YZrBi [P4/nmm] by optB88-vdW → lowest zone-center optical phonon frequency (negative if imaginary) 60.32 1/cm